DFT results

Q: What does HSE06+D3 give for rhombohedral TiSHCl (space group R3m, no. 160)?
A: The unit cell volume (hexagonal axes, 12 atoms) is 175.1 Å³.

Task: estimate the PET-MAD-S 1.6 (machine-learned potential) result for 3C-SiC.
Answer: unit cell volume (Z = 4) 82.73 Å³

Task: estimate the r²SCAN result for AgTe (space group Cmcm).
Answer: unit cell volume (8 atoms) 215.8 Å³

Task: estimate the r²SCAN result for trigonal Sr3OS2 (space group P-3m1, no. 164).
Answer: unit cell volume (6 atoms) 142.5 Å³

Q: What does r2SCAN+U give for monoclinic Fe3SiO5 (space group C2/m, no. 12)?
A: The unit cell volume (Z = 4) is 379.1 Å³ and the volume per atom is 10.53 Å³.

Task: estimate the r²SCAN result for rhombohedral Nb3Mo3SnSi (space group R3, no. 146).
Answer: unit cell volume (hexagonal axes, Z = 3) 396.2 Å³ and volume per atom 16.51 Å³

Q: What does MACE-MPA-0 (machine-learned potential) give for rhombohedral Hg4ZnS4Se (space group R3m, no. 160)?
A: The unit cell volume (hexagonal axes) is 793.1 Å³ and the number of formula units Z is 3.

Q: What does PW91 give for L12 PdCu3?
A: The unit cell volume is 51.00 Å³ and the number of formula units Z is 1.

Task: estimate the rev-vdW-DF2 result for triclinic Pb2HgBr6 (space group P-1, no. 2).
Answer: unit cell volume (9 atoms) 298.3 Å³ and volume per atom 33.14 Å³

Q: What does PBE+D3(BJ) give for trigonal Cd2AsI (space group P3m1, no. 156)?
A: The unit cell volume is 132.6 Å³, the number of atoms in the cell is 4 and the volume per atom is 33.16 Å³.

Task: estimate the CHGNet 0.3.0 (machine-learned potential) result for monoclinic WGeSi2O8 (space group Pm, no. 6).
Answer: unit cell volume 113.0 Å³ and number of atoms in the cell 12

Task: estimate the PBEsol result for trigonal RbCdAlBr6 (space group P312, no. 149).
Answer: unit cell volume (9 atoms) 307.1 Å³